| Crystal | Space group | Case | Functional | Volume [Å³/atom] |
|---|---|---|---|---|
| Ti$_2$PdAgAl$_2$ | P-6m2, No. 187 | - | r²SCAN | 15.8 |
| ScHf$_3$As$_4$ | I4/mmm, No. 139 | - | r²SCAN | 19.8 |
| ordered CaTe$_{0.2}$Se$_{0.8}$ | Immm, No. 71 | at 1.5 GPa | r²SCAN | 26.6 |
| LaNbSi | P4/nmm, No. 129 | - | r²SCAN | 23.4 |
| Hf$_2$Zr$_2$C | P4/mmm, No. 123 | 1 + 1 superlattice | r²SCAN | 19.4 |
| Ba$_4$MgAgSn$_4$ | Cm, No. 8 | - | PBEsol | 33.1 |
| Ti3RuPd4 | P4/mmm | - | r²SCAN | 15.0 |
| barium hexafluorostannate | Fm-3m, No. 225 | +1.6% biaxial strain in the (111) plane | HSE06 | 23.8 |